Sc5Co4Si10 (scandium cobalt silicide) (P4/mbm) was studied in r2SCAN meta-GGA, where its energy above hull (E_hull) equals 11 meV atom⁻¹, its E_coh equals 5.21 eV/atom, its total DOS at the Fermi energy equals 0.44 per eV per atom, its γ_bare equals 19.6 mJ/(mol K²) and its mass per unit volume equals 4.41 g/cm3.

Zr6Si2B (P-62m) was studied in r2SCAN meta-GGA, where its energy above hull (E_hull) equals 68 meV atom⁻¹, its E_coh equals 6.18 eV/atom, its total DOS at the Fermi energy equals 0.80 per eV per atom, its γ_bare equals 17.01 mJ/(mol K²) and its mass per unit volume equals 6.05 g/cm3.